Simulation summary

Formula & Space group & Functional & CBM effective mass [m0] \\
\hline
AgF2 & Immm & r2SCAN+rVV10 & 3.40 \\